{"formula": "SrPd6Bi4", "sg": "P-6m2", "xc": "r²SCAN", "volume per atom [A^3/atom]": 21.7}
{"formula": "NbCo3Al2", "sg": "P4/mmm", "case": "at 5 GPa", "xc": "GGA-PBEsol", "lowest zone-centre optic mode frequency (negative when imaginary) [1/cm]": 141.3}
{"formula": "Sr2PaVS6", "sg": "P21/c", "xc": "r2SCAN shifted to the HSE06 gap", "computed absorption onset relative to the band gap [eV]": 0.07, "direct-transition absorption onset at α = 10 × 10⁴ cm⁻¹ [eV]": 1.91, "direct optical absorption coefficient α at λ = 589 nm [per μm]": 18, "ideal solar conversion efficiency of a 0.5 micron thick PV cell without phonon-assisted absorption [%]": 21.4}
{"formula": "CuHg2BS4", "sg": "I-4", "xc": "PET-OMAD-S (machine-learned potential)", "shear modulus (VRH average) [GPa]": 26.02, "Young's modulus (Voigt–Reuss–Hill average) [GPa]": 70.47, "elastic stiffness c11 [GPa]": 107.4, "elastic stiffness c12 [GPa]": 72.12, "elastic stiffness c13 [GPa]": 70.43, "elastic stiffness c33 [GPa]": 90.03}
{"formula": "CdSb2", "sg": "I4_122", "case": "at 600 K", "xc": "r2SCAN+rVV10", "lattice thermal conductivity κL [W m⁻¹ K⁻¹]": 0.84, "lattice thermal conductivity without isotope scattering [W m⁻¹ K⁻¹]": 0.85, "phonon thermal conductivity for a grain size of 100 nm [W m⁻¹ K⁻¹]": 0.67, "lattice thermal diffusivity [mm²/s]": 0.64, "volumetric specific heat at constant volume [MJ/(m³ K)]": 1.31, "anharmonic phonon linewidth as a percentage of phonon frequency (weighted by heat capacity)": 7.0}
{"formula": "Sr2GaAl2", "sg": "C2/m", "xc": "r²SCAN", "Ga–Al nearest-neighbor distance [Å]": 2.54, "Sr–Al nearest-neighbor distance [Å]": 3.29}
{"formula": "Ra2ScCmO6", "sg": "Fm-3m", "xc": "r²SCAN", "volume per atom [A^3/atom]": 15.7}
{"formula": "CsH5P2O6", "sg": "C2/c", "case": "V_H, site 8f at 0.19 0.43 0.4", "xc": "r2SCAN with HSE06 band edges", "remark": "By its imaginary polar vibration the perfect crystal would distort at 0 K, and these numbers are for the undistorted form", "zero-phonon energy for electron capture at a centre of charge 0 [eV]": 6.41, "reorganisation energy λ for electron capture by a centre of charge 0 [eV]": 2.15, "mean phonon energy ħω for electron capture at q = 0 [meV]": 99, "classical NMP barrier (e⁻ capture, initial charge state 0) [eV]": 2.11, "peak photon energy emitted if electron capture by the 0 charge state is radiative [eV]": 4.26, "emission linewidth at 300 K for electron capture by the 0 charge state [eV]": 1.11}
{"formula": "Sr4NiZn3", "sg": "Pmm2", "xc": "r²SCAN", "incompressibility [GPa]": 27}
{"formula": "Ta2Si", "sg": "I4/mcm", "case": "+3% biaxial strain in the (001) plane", "xc": "r²SCAN", "volume per atom [A^3/atom]": 16.6}
{"formula": "AgCu2PSe4", "sg": "I-42m", "xc": "r2SCAN, Reuss's bound at 300 K", "r2SCAN-calculated K_Reuss at 300 K [GPa]": 62.2}
{"formula": "Rh3Au2Bi8", "sg": "Cmmm", "xc": "r2SCAN+rVV10", "bare conduction-electron plasma energy Ep [eV]": 4.10, "unscreened plasma energy (minimum over polarisation directions) [eV]": 3.77, "lowest plasmon energy ħω_pl [eV]": 14.25, "plasmonic figure of merit −ε′/ε″ at 633 nm": 0.19, "solar absorptance at zero transmittance [%]": 37, "T_lum (film thickness 10 nm) [%]": 20}
{"formula": "euclase (BeAlSiO4(OH))", "experiment": "refractive index 1.655 (euclase, single crystal, at 589 nm, single value), size of the birefringence 0.02 (euclase, at 589 nm)", "xc": "HSE", "high-frequency relative permittivity": 2.70, "optical index n": 1.64, "birefringence": 0.019, "normal-incidence reflectance below the band gap": 0.059, "high-frequency polarizability α∞ [Å³ per formula unit]": 6.74}
{"formula": "FePd23Sb12Te12", "sg": "R3", "xc": "r²SCAN", "volumetric mass density [g cm⁻³]": 8.95, "ΔE vs. competing phases [meV per atom]": 19, "E_coh [eV atom⁻¹]": 3.64, "electronic density of states at the Fermi level N(EF) [per eV per atom]": 0.48}
{"formula": "CoMn2O4", "sg": "I41/amd", "experiment": "CoMn2O4 (spinel): saturation moment per atom 0.014 μB (4 K)", "xc": "r2SCAN+U", "magnetization M [μB per atom]": 0.00}
{"formula": "Ta5VCN5", "sg": "P3m1", "xc": "r2SCAN+SOC", "electronic DOS in a window of about ±0.4 eV centered on the Fermi energy [states/eV per atom]": 0.278}
{"formula": "BSe", "sg": "Fmm2", "case": "sheet, 1 layer", "xc": "rVV10", "direction-averaged hole mass mh (harmonic mean) [m_e]": 0.216}
{"formula": "HgBe4S5", "sg": "I-4m2", "xc": "PET-MAD-S 1.6+D3(BJ) (machine-learned potential)", "formation energy [eV atom⁻¹]": -1.04}
{"formula": "MnIn12", "sg": "Im-3", "xc": "r²SCAN", "lowest zone-centre optic mode frequency (negative when imaginary) [1/cm]": 43.99}
{"formula": "ordered NiGa0.5Al0.5", "sg": "P4/mmm", "xc": "r²SCAN", "ab-plane ρ × λ [10⁻¹⁶ Ω m²]": 7.172, "c-axis resistivity–mean free path product [10⁻¹⁶ Ω m²]": 7.667, "relative energy E_rel (reference: Fm-3m structure) [meV per atom]": -0.86}
{"formula": "Zr2ON2", "sg": "P1", "xc": "r²SCAN", "hole mass mh at 10 degrees from [110] [m_e]": 1.7, "hole mass mh at 17 degrees from [011] [m_e]": 2.9, "hole mass mh at 13 degrees from [101] [m_e]": 4.0}
{"formula": "LiB3O5", "sg": "P21", "experiment": "LiB3O5 (Pna21): density 2.474 g/cm³ (single crystal)", "xc": "r²SCAN", "volumetric mass density [g cm⁻³]": 3.04, "ΔE vs. competing phases [meV per atom]": 75, "E_coh [eV atom⁻¹]": 6.33}
{"formula": "NiMn2Ti3(PO4)6", "sg": "R3", "case": "at 600 K", "xc": "r2SCAN+U", "cubic force at classical thermal amplitudes (% of harmonic)": 19, "percentage contribution of four-phonon processes to the scattering of heat-carrying phonons": 25, "percentage of κ_lat carried by phonon coherences": 60}
{"formula": "Sc6SbAs5", "sg": "C2/m", "xc": "r²SCAN", "absorptive part of the interband relative permittivity at 0.5 eV": 4.1, "absorptive part of the interband relative permittivity at 0.75 eV": 1.1, "absorptive part of the interband relative permittivity at 1 eV": 9.7, "absorptive part of the interband relative permittivity at 1.25 eV": 15, "absorptive part of the interband relative permittivity at 1.5 eV": 16, "absorptive part of the interband relative permittivity at 2 eV": 14}
{"formula": "CeZnGa", "sg": "P6_3/mmc", "xc": "r²SCAN", "absorptive part of the interband relative permittivity at 0.5 eV": 111, "absorptive part of the interband relative permittivity at 0.75 eV": 47, "absorptive part of the interband relative permittivity at 1 eV": 29, "absorptive part of the interband relative permittivity at 1.25 eV": 29, "absorptive part of the interband relative permittivity at 1.5 eV": 24, "absorptive part of the interband relative permittivity at 2 eV": 18}
{"formula": "MoPt3Si4", "sg": "Pnma", "xc": "r²SCAN", "molybdenum electric field gradient (Vzz) [×10²¹ V/m²]": -3.62, "η of the EFG at Mo": 0.83, "Mo quadrupolar coupling constant CQ (absolute value) [MHz]": 1.93, "maximum molybdenum nuclear quadrupole resonance (NQR) frequency [MHz]": 0.524}
{"formula": "V3W3Cr2", "case": "(010) film, about 8 Å thick ({110} on the underlying tetragonal axes), with Mo for the outermost V", "xc": "HSE", "work function Φ [eV]": 4.89}
{"formula": "FeAs2O6", "sg": "C2/m", "case": "at 600 K", "xc": "r2SCAN+U", "frequency ω at which the normalized cumulative κL of 100 nm grains reaches 50% [1/cm]": 121, "frequency ω at which the normalized cumulative κL of 100 nm grains reaches 90% [1/cm]": 411}
{"formula": "YRhGe", "sg": "Pnma", "case": "(101)-oriented surface", "xc": "r²SCAN", "remark": "on (101), nearest to Y", "r²SCAN barrier height ΔE‡ for dissociating adsorbed H2 [eV]": 0.09, "r2SCAN transition-state energy for H2 dissociation [eV]": -0.09}
{"formula": "Mo2VO6", "sg": "P42/mnm", "xc": "GGA-PBEsol", "remark": "doubtful", "lowest zone-centre optic mode frequency (negative when imaginary) [1/cm]": 134.0}
{"formula": "CaFe2(P2O7)2", "sg": "P-1", "xc": "r2SCAN+U and HSE06", "static εr": 11.2}
{"formula": "RbK2ScCl6", "sg": "R-3", "case": "+1.5% uniaxial strain along [11-20], other dimensions held", "xc": "r²SCAN", "lowest zone-centre optic mode frequency (negative when imaginary) [1/cm]": 58.05, "relative permittivity εr (electronic contribution, averaged over directions)": 2.425, "polarization-averaged long-wavelength refractive index": 1.557}